Computed values

1. Ti2GaGe3 [Pm, no. 6]: MACE-MPA-0 (machine-learned potential) unit cell volume 95.73 Å³, number of atoms in the cell 6
2. Ga2AlN3 [Imm2]: PET-OMat-S (machine-learned potential) unit cell volume (Z = 2) 136.4 Å³
3. PdFe [P-6m2]: BLYP volume of the conventional unit cell 29.40 Å³, number of formula units Z 1, volume per atom 14.70 Å³
4. RhPd5Al6 [Cmmm, no. 65]: r2SCAN unit cell volume 337.2 Å³, number of atoms in the cell 24
5. Ba3CrO5 [I4/mcm, no. 140]: r2SCAN cell volume V (Z = 4) 621.7 Å³
6. NpAl3 [Pm-3m, no. 221]: PBEsol (remark: not the ground state) unit cell volume 74.74 Å³, number of formula units Z 1
7. PtGaAl [F-43m, no. 216]: r2SCAN volume of the unit cell 206.9 Å³, number of formula units Z 4, volume per atom 17.24 Å³
8. strontium gallate [P21/c, no. 14]: HSE06 unit cell volume (56 atoms) 810.3 Å³
9. Ni2Fe [P2/m, no. 10]: MACE-MPA-0 (machine-learned potential) unit cell volume (Z = 2) 67.65 Å³
10. Fr2PdH6 [Fm-3m]: PBEsol cell volume V 735.4 Å³, number of atoms in the cell 36
11. Ba4SnSb [I41/amd, no. 141]: r2SCAN volume of the unit cell (24 atoms) 1158 Å³
12. Mo3As [Pm-3n]: HISS unit-cell volume (8 atoms) 116.6 Å³, volume per atom 14.57 Å³
13. AgIn3As2Te2 [P-4m2, no. 115]: PBEsol unit cell volume (8 atoms) 242.9 Å³
14. Ca6Ga2O [Fm-3m, no. 225]: vdW-DF3-opt1 cell volume (36 atoms) 889.5 Å³
15. AlScZr2 [P4mm, no. 99]: AM05 conventional cell volume 83.38 Å³, number of formula units Z 1
16. Zr3CrSe6 [R-3, no. 148]: r2SCAN unit cell volume (hexagonal axes) 701.1 Å³, number of atoms in the cell 30
17. Hf4S7Se [R3m]: MACE-MPA-0 (machine-learned potential) volume of the conventional unit cell (hexagonal axes) 853.7 Å³, number of formula units Z 3, volume per atom 23.71 Å³
18. Hg2SeS [P-4m2, no. 115]: LDA cell volume (4 atoms) 105.9 Å³
19. Ca3Sn2GeTe6 [P1, no. 1]: r2SCAN unit-cell volume 387.9 Å³, number of atoms in the cell 12, volume per atom 32.32 Å³
20. BaPd2As2 [P4/mmm, no. 123]: PBEsol volume of the conventional unit cell (5 atoms) 105.1 Å³
21. CeFe2Si2 [I4/mmm, no. 139]: PBEsol volume of the unit cell (Z = 2) 147.8 Å³, volume per atom 14.78 Å³
22. Au3Si [Pm-3m]: vdW-DF-C09 unit cell volume 67.41 Å³, number of atoms in the cell 4, volume per atom 16.85 Å³
23. Ag2AuTlTiSe4 [P-42m, no. 111]: TPSS unit cell volume 261.1 Å³, number of atoms in the cell 9, volume per atom 29.01 Å³
24. Mn2Co4SiAs [P4/mmm, no. 123]: r2SCAN unit cell volume (8 atoms) 90.48 Å³